BaO5Zn4 (space group Cmmm) | r2SCAN | cell volume V: 249.2 Å³ | number of atoms in the cell: 20
Ba2CoN2 (space group I4/mmm) | SevenNet-0 (machine-learned potential) | volume of the unit cell: 220.5 Å³ | number of atoms in the cell: 10
MgNa2Se4Si (space group Fmm2) | r2SCAN | unit-cell volume (Z = 4): 873.1 Å³
CaO3Pd (space group R-3) | r2SCAN | conventional cell volume (hexagonal axes): 378.4 Å³ | number of atoms in the cell: 30
Se3TaTeW (space group P3m1) | PBE+D3(BJ) | volume of the unit cell: 130.0 Å³ | number of atoms in the cell: 6
Be2ZrN2 (space group P63/mmc) | r2SCAN | unit cell volume (10 atoms): 86.10 Å³
Mo8NiP3 (space group P1) | r2SCAN | cell volume V (Z = 4): 677.3 Å³
BaCa2Na3P2Sb (space group Amm2) | MACE-MPA-0 (machine-learned potential) | volume of the unit cell (18 atoms): 481.6 Å³ | volume per atom: 26.76 Å³
CuTe2Y (space group P3m1) | r2SCAN | volume of the unit cell (Z = 1): 112.9 Å³
Cd3STe2 (space group Cm) | HISS | cell volume (12 atoms): 376.1 Å³
As32Be16Ge15Zr (space group P-4) | r²SCANh | unit cell volume (Z = 1): 1269 Å³
O5TaV (space group Pmm2) | PBEsol+U | volume of the conventional unit cell: 180.1 Å³ | number of formula units Z: 2
rubidium hydrosulfide (RbHS) (space group I4mm) | PET-MAD-S 1.6 (machine-learned potential) | unit cell volume (Z = 2): 171.7 Å³
PbAuBiSe3 (space group P21/m) | r2SCAN | conventional cell volume: 335.2 Å³ | number of atoms in the cell: 12
Mo4Ta3 (space group R3m) | SevenNet-0 (machine-learned potential) | volume of the unit cell (hexagonal axes, 21 atoms): 353.8 Å³ | volume per atom: 16.85 Å³
brucite H2MgO2 (space group P-3m1) | r²SCAN+rVV10 | volume of the unit cell (5 atoms): 39.22 Å³ | volume per atom: 7.843 Å³
GdGe28LiSe24Te6 (space group Pm) | r2SCAN | unit-cell volume: 1486 Å³ | number of atoms in the cell: 60 | volume per atom: 24.76 Å³
tungsten oxytetrachloride (WOCl4) (space group I4) | r²SCAN+D4 | unit cell volume: 285.7 Å³ | number of atoms in the cell: 12
BaCaNdBiO6 (space group P-1) | r2SCAN | unit cell volume (20 atoms): 314.6 Å³
chalcopyrite GaInP2 (space group I-42d) | r²SCAN+rVV10 | unit cell volume: 361.8 Å³ | number of formula units Z: 4
AlN6Sc2Y3 (space group P2/m) | PBEsol | conventional cell volume (12 atoms): 147.9 Å³
CaAg2Ga6 (space group Immm) | r2SCAN | unit cell volume (18 atoms): 358.2 Å³
Cu2InRh (space group Cmmm) | MACE-MPA-0 (machine-learned potential) | volume of the unit cell (8 atoms): 117.7 Å³
AlRe2V (space group F-43m) | PBE | volume of the conventional unit cell (Z = 4): 228.7 Å³